Simulation summary

We ran r²SCAN on SrMgIn2Ga in I-4m2 and found that its spectral width of the hyperbolic regime is 0.17 eV and its mean imaginary dielectric constant ε₂ due to interband transitions at wavelengths of 800 to 2500 nm is 26.
When the Yb-Ni-Al compound YbNiAl in P-62m is calculated with r²SCAN, the spectral width of the hyperbolic regime is 0.00 eV and the mean imaginary dielectric constant ε₂ due to interband transitions at wavelengths of 800 to 2500 nm is 48.